{"formula": "monoclinic CaLa2PdO6", "sg": "P2_1/c", "xc": "r²SCAN", "stiffness coefficient c11 [GPa]": 223, "stiffness coefficient c12 [GPa]": 137, "stiffness coefficient c13 [GPa]": 94.0, "stiffness coefficient c22 [GPa]": 209, "stiffness coefficient c23 [GPa]": 90.9, "stiffness coefficient c33 [GPa]": 245}
{"formula": "trigonal SrBiSbO6", "sg": "P-31c", "xc": "r²SCAN", "stiffness coefficient c11 [GPa]": 207, "stiffness coefficient c12 [GPa]": 103, "stiffness coefficient c13 [GPa]": 50.7, "stiffness coefficient c33 [GPa]": 93.5, "stiffness coefficient c44 [GPa]": 39.3, "stiffness coefficient c15 [GPa]": 13.4}
{"formula": "monoclinic Bi6ZrO8(PO4)2", "sg": "C2", "xc": "r²SCAN", "stiffness coefficient c44 [GPa]": 34.7, "stiffness coefficient c55 [GPa]": 35.6, "stiffness coefficient c66 [GPa]": 4.5, "stiffness coefficient c15 [GPa]": -13.1, "stiffness coefficient c25 [GPa]": -8.3, "stiffness coefficient c35 [GPa]": -13.3}
{"formula": "monoclinic Y2MnCrO6", "sg": "P2_1/c", "xc": "r²SCAN+U", "remark": "elastically unstable", "stiffness coefficient c46 [GPa]": -10.6}